Computed values

Q: What does r2SCAN+SOC give for monoclinic BaWAs₃ [C2/m, monoclinic] (under 1.5 GPa pressure)?
A: The calculated band gap is 0.0 eV.

Q: What does DFT-LDA give for trigonal SrTiV₂O₈ [P3̄m1, trigonal] (+1.2% (112̄0) biaxial strain)?
A: The calculated band gap is 2.2 eV.

Task: estimate the r2SCAN+rVV10 result for triclinic Ba₂AlS₄ [P1̄, triclinic].
Answer: C45 0.2 GPa, C46 0.7 GPa and C56 -4.1 GPa

Task: estimate the r²SCAN result for monoclinic Mg₂Rh₂Zn₃ [C2/m, monoclinic].
Answer: volume 15 Å3/atom